We ran r²SCAN+SOC on GeNa₂SnZn₂ (space group P6̄m2, no. 187) and found that its unit cell volume is 125.7 Å³, its number of formula units Z is 1 and its volume per atom is 20.96 Å³.
When Eu2Co3RuSi4 (space group C222) is calculated with DFT-PBEsol, the unit cell volume is 306.6 Å³, the number of atoms in the cell is 20 and the volume per atom is 15.33 Å³.
We ran PET-OMat-S (machine-learned potential) on Al₂CuMn (space group P4/mmm, no. 123) (remark: doubtful: it relaxed to a cell whose proportions differ from the given one's by over 8%) and found that its unit cell volume (Z = 1) is 51.61 Å³.
We ran vdW-DF3-opt1 on GaLi₂ScSe₄ (space group I4̄, no. 82) and found that its unit cell volume (Z = 2) is 391.7 Å³.
When L21 Ru₂SnTi is calculated with DFT-r2SCAN, the unit cell volume is 244.7 Å³, the number of atoms in the cell is 16 and the volume per atom is 15.30 Å³.
We ran r²SCAN+SOC on Rh₆TiW (space group P6̄m2, no. 187) and found that its unit cell volume is 111.9 Å³ and its number of formula units Z is 1.
When boron nitride (space group F4̄3m, no. 216) is calculated with PW91, the unit cell volume is 47.52 Å³, the number of atoms in the cell is 8 and the volume per atom is 5.940 Å³.
When C₂Mg₂O₃Se₃ (space group C2, no. 5) is calculated with RPBE, the unit cell volume is 437.8 Å³ and the number of formula units Z is 2.
We ran r²SCAN+rVV10 on HfFe3Ag2As4 (space group Pm) and found that its unit cell volume is 664.8 Å³, its number of atoms in the cell is 40 and its volume per atom is 16.62 Å³.
When AlGa₂N₃ (space group I4̄m2, no. 119) is calculated with DFT-PBEsol, the unit cell volume is 132.9 Å³ and the number of atoms in the cell is 12.
We ran DFT-PBE on niobium(V) oxide (space group Cmmm, no. 65) and found that its unit cell volume (14 atoms) is 198.7 Å³.
We ran MACE-MPA-0 (machine-learned potential) on NbO₆Ta₂ (space group P3̄m1, no. 164) (remark: doubtful: it relaxed to a cell whose proportions differ from the given one's by over 8%) and found that its unit cell volume is 95.25 Å³ and its number of formula units Z is 1.
We ran DFT-r2SCAN on F₈GdLi₂Nd (space group I4̄, no. 82) and found that its unit cell volume is 305.0 Å³ and its number of atoms in the cell is 24.
We ran MACE-MPA-0 (machine-learned potential) on BFePt (space group Cm, no. 8) and found that its unit cell volume is 265.4 Å³ and its number of atoms in the cell is 24.
When Ca3Zn (space group Cmcm) is calculated with DFT-PBEsol, the unit cell volume (16 atoms) is 524.3 Å³.
When C₄H₆ClCuN₁₀ (space group P2/c, no. 13) is calculated with r²SCAN+rVV10, the unit cell volume (Z = 2) is 492.8 Å³.